* Co3Fe4AlO12 (space group R3c): r2SCAN+U unit-cell volume (hexagonal axes, 120 atoms) 1120 Å³, volume per atom 9.330 Å³